DFT results

1. Cs2Sn2Se5 [C2/c]: r2SCAN+rVV10 unit cell volume 1195 Å³, number of formula units Z 4, volume per atom 33.20 Å³
2. YS2F [Cmmm]: r2SCAN+rVV10 unit cell volume 186.7 Å³, number of formula units Z 2
3. Na4Y2ScInSe8 [C2/m]: HSE06 hybrid DFT unit cell volume 788.7 Å³, number of formula units Z 2
4. HfZnNiAl [P63mc]: AM05 unit cell volume 119.1 Å³, number of atoms in the cell 8
5. LuOCl (lutetium oxychloride) [P63mc]: r2SCAN+rVV10 unit cell volume 217.2 Å³, number of formula units Z 4
6. WSSe [R3m]: PBE+D3(BJ) unit cell volume (hexagonal axes, 9 atoms) 166.6 Å³, volume per atom 18.51 Å³
7. Cs3Sb7 [R3m]: HSEsol unit cell volume (hexagonal axes) 1494 Å³, number of formula units Z 3, volume per atom 49.79 Å³
8. ordered Hf0.5Zr0.5N [P-6m2]: PET-MAD-S 1.6 (machine-learned potential) unit cell volume 47.08 Å³, number of atoms in the cell 4